Simulation summary

- Sc2PbSnO6 in Pmm2, no. 25: LAK unit-cell volume (10 atoms) 165.8 Å³, volume per atom 16.58 Å³
- Li3InAl2Se6 in I-4: PBEsol unit-cell volume (Z = 4) 1144 Å³, volume per atom 23.84 Å³